Computed values

When a random substitutional alloy of Pb<sub>x</sub>Hg<sub>1−x</sub>Te (x = 0.933) (Fm-3m) is calculated with r2SCAN+rVV10, the mixing enthalpy ΔH<sub>mix</sub> is 9.9 meV per atom, the symmetric Margules parameter W is 0.319 eV per shared site, the calculated density is 8.21 g cm⁻³ and the departure of the cell volume from Vegard's law (positive if larger) is 0.3 %.
We ran r2SCANh on BiCu<sub>3</sub>O<sub>2</sub>(SeO<sub>3</sub>)<sub>2</sub>Cl francisite and found that its calculated band-gap energy is 2.50 eV.
When HgGa<sub>4</sub>As<sub>4</sub>Se (R3m) is calculated with r2SCAN+rVV10, the vibrational Helmholtz free energy at 50 K is 30 meV per atom, the vibrational Helmholtz free energy at 100 K is 25 meV per atom, the vibrational Helmholtz free energy at 200 K is 3 meV per atom, the vibrational Helmholtz free energy at 298 K is -30 meV per atom, the vibrational Helmholtz free energy at 600 K is -172 meV per atom and the vibrational Helmholtz free energy at 1000 K is -420 meV per atom.
When NaCu<sub>2</sub>PSe<sub>3</sub>S (Cm) is calculated with HSE, the formation enthalpy is -0.50 eV per atom.
When HfZrVN<sub>3</sub> (P3m1) is calculated with r²SCAN (remark: not the ground state; doubtful), the electronic DOS in a window of about ±0.2 eV centered on the Fermi energy is 0.504 states/eV per atom, the polarization-averaged intraband plasma energy is 5.510 eV, the bare in-plane plasma frequency ω<sub>p</sub>,ab is 5.561 eV, the ħω_p,c is 5.407 eV, the direction-averaged ρλ is 8.741 10⁻¹⁶ Ω m² and the product of resistivity and electron mean free path in the ab plane is 7.829 10⁻¹⁶ Ω m².
When MgZrTi2 (P4mm) is calculated with r²SCAN, the absorption cross section per unit volume of a small sphere in water from 400 to 700 nm is 14 μm²/μm³ and the absorption cross section per unit volume of a small sphere in water from 700 to 1350 nm is 3.3 μm²/μm³.
When interstitial O (O<sub>i</sub>) in Y<sub>3</sub>Al<sub>5</sub>O<sub>12</sub> garnet is calculated with r2SCAN with HSE06 band edges, the (+1/0) defect level above the top of the valence band is 1.14 eV, the donor ionization energy (+1/0) is 5.12 eV, the (0/-2) defect level above the top of the valence band is 3.53 eV and the (0/-2) defect level below the bottom of the conduction band is 2.72 eV.
When a two-dimensional structure of TaMoSe<sub>4</sub> (Pmma) (4 ML) is calculated with r2SCAN+D3(BJ), the energy of cleavage is 0.48 J m-2.
When ZrTi<sub>2</sub>N<sub>4</sub> (C2/c) is calculated with r²SCAN, the net spin moment is 0.00 μB/atom.
We ran r2SCAN+rVV10 with HSE06 band edges on Ir(001) on Al2O3(0001) (corundum structure) and found that its n-SBH is 5.54 eV.
When ordered Ta<sub>0.5</sub>Nb<sub>0.5</sub>Pd (P4/mmm) is calculated with MACE-MPA-0 (machine-learned potential), the incompressibility is 203 GPa.
We ran r²SCAN on SrLa<sub>8</sub>Ir<sub>5</sub> (C2/m) and found that its shear modulus is 15.1 GPa, its elastic modulus (E) is 40.2 GPa, its Poisson's ratio ν is 0.33, its calculated density is 7.58 g cm⁻³, its bulk modulus B is 38.9 GPa and its A^U is 0.36.
When the Si<sub>1−x</sub>Ge<sub>x</sub> (x = 0.78125)/Ge heterojunction, coherently strained to (110)-oriented Ge is calculated with HSE06 + SOC, the CBO (Ge − Si<sub>0.21875</sub>Ge<sub>0.78125</sub>) is 0.034 eV, the VBO (Si<sub>0.21875</sub>Ge<sub>0.78125</sub> − Ge) is -0.150 eV, the calculated energy gap of Si<sub>0.21875</sub>Ge<sub>0.78125</sub> is 0.832 eV and the calculated energy gap of Ge is 0.716 eV.
We ran r2SCAN+rVV10 on Ba<sub>2</sub>BiInSe<sub>5</sub> (Cmc2<sub>1</sub>) and found that its calculated smallest valence-to-conduction band separation at the same k-point is 1.66 eV.
When P-3m1 Pr<sub>2</sub>O<sub>3</sub>(01-11) grown on P6<sub>3</sub>/mmc MoSe<sub>2</sub>(0001), fit 2 is calculated with r2SCAN+rVV10, the interfacial work of separation is 0.395 J m-2, the shortest interatomic distance across the interface is 2.77 Å and the interface dipole Δ is -0.195 eV.
When Ag<sub>5</sub>Sc<sub>2</sub>F<sub>12</sub> (C2/m) is calculated with r²SCAN, the minimum Sc–F interatomic distance is 2.04 Å and the minimum Ag–F interatomic distance is 2.08 Å.
We ran rVV10 on HgI2 (Cmc21) (at 2 GPa) (remark: without LO-TO splitting) and found that its maximum zone-center phonon frequency (no LO-TO splitting) is 167 cm-1. Experiment gives HgI2 (red, P42/nmc) at ambient pressure a highest zone-centre phonon of 144 cm⁻¹ (single crystal, B1g mode; some weaker modes not observed, Raman).
When the (105) face of Mg<sub>3</sub>Au<sub>2</sub> (I4/mmm) is calculated with r²SCAN, the electron work function is 3.95 eV.
We ran GGA-PBEsol on a (001)-oriented slab of Ca<sub>2</sub>PtAs<sub>2</sub> (thickness: approx. 10 Å, indexing: ordered cell, substitution: P for outermost As) and found that its mean nearest-neighbour (NN) spacing is 2.613 Å, its distance between the outermost atomic planes is 7.402 Å and its substituent–host NN distance in the slab is 2.373 Å.
When ScTi<sub>2</sub>ZnN (P4/mmm) is calculated with r²SCAN, the Drude plasma frequency is 3.00 eV, the rms electron group velocity at E<sub>F</sub> is 3.28 ×10⁵ m/s, the interconnect figure of merit ρλ is 18.6 ×10⁻¹⁶ Ω m², the ω<sub>p</sub>,min is 2.44 eV, the ω<sub>p</sub>,max is 3.24 eV and the figure of merit ρλ along the optimal transport axis is 15.5 ×10⁻¹⁶ Ω m².
We ran r2SCAN+rVV10 with HSE06 band edges on Sb on Sn's site in MgCdSn2As4 (I-4) (site 2d at 0 0.5 0.75, in the growth that favours it most) and found that its defect formation energy ΔH<sub>D</sub>,q (q = +1, E<sub>F</sub> = E<sub>V</sub>) is 0.12 eV and its defect formation energy ΔH<sub>D</sub>,q (q = 0, E<sub>F</sub> = E<sub>V</sub>) is 0.96 eV.
When antifluorite magnesium germanide (Fm-3m) is calculated with SCAN, the formation enthalpy is -0.32 eV per atom. Experimentally, it has a formation enthalpy of -27.53 kcal/mol (298 K).
When PbSiGe<sub>2</sub> (C2/m) (in the SnSiGe<sub>2</sub> lattice) is calculated with r²SCAN, the mean nearest-neighbour (NN) spacing is 2.444 Å and the Pb-site bond length averaged over the 4 nearest neighbours is 2.656 Å.
We ran r²SCAN on Ca<sub>5</sub>Sn<sub>3</sub>F (I4/mcm) and found that its Drude plasma frequency is 1.48 eV, its rms electron group velocity at E<sub>F</sub> is 2.00 ×10⁵ m/s, its interconnect figure of merit ρλ is 50.6 ×10⁻¹⁶ Ω m², its ω<sub>p</sub>,min is 1.20 eV, its ω<sub>p</sub>,max is 1.91 eV and its figure of merit ρλ along the optimal transport axis is 32.6 ×10⁻¹⁶ Ω m².